1. BiAlTeO6 (P312): r2SCAN meta-GGA phonon contribution to the entropy (T = 50 K) 13.5 J/(mol K), phonon contribution to the entropy (T = 100 K) 42.3 J/(mol K), phonon contribution to the entropy (T = 200 K) 105.3 J/(mol K), phonon contribution to the entropy (T = 298 K) 162.9 J/(mol K), phonon contribution to the entropy (T = 600 K) 293.4 J/(mol K), phonon contribution to the entropy (T = 1000 K) 401.4 J/(mol K)
2. Cu2HgO4 (I41/amd): r2SCAN meta-GGA phonon contribution to the entropy (T = 50 K) 26.6 J/(mol K), phonon contribution to the entropy (T = 100 K) 58.8 J/(mol K), phonon contribution to the entropy (T = 200 K) 116.9 J/(mol K), phonon contribution to the entropy (T = 298 K) 165.2 J/(mol K), phonon contribution to the entropy (T = 600 K) 270.2 J/(mol K), phonon contribution to the entropy (T = 1000 K) 354.9 J/(mol K)